Calculated properties

r2SCAN with HSE06 band edges gives the point defect Vac_{Sr} in double perovskite Sr2MgUO6 a zero phonon line (electron capture at charge +1) of 2.94 eV, a relaxation energy (electron capture at charge +1) of 1.13 eV, a mean phonon energy (electron capture at charge +1) of 89 meV, a lower bound on the Huang Rhys factor (electron capture at charge +1) of 12.7, a classical barrier to nonradiative capture (electron capture at charge +1) of 0.73 eV and an emission peak if radiative (electron capture at charge +1) of 1.81 eV.

r2SCAN+rVV10 predicts that LaHBr2 (P63/mmc) has a bulk modulus of 26 GPa.